{"formula": "La2MgNbO6", "sg": "R-3", "xc": "DFT (r2SCAN)", "energy above hull [meV/atom]": 45, "cohesive energy [eV/atom]": 6.63, "density [g/cm³]": 6.40}
{"formula": "Au1 Ga4 S7", "sg": "Pmn2₁", "xc": "r²SCAN+rVV10", "energy above hull [meV/atom]": 133, "cohesive energy [eV/atom]": 3.68, "density [g/cm³]": 4.02, "formation energy with spin-orbit coupling [eV/atom]": -0.561}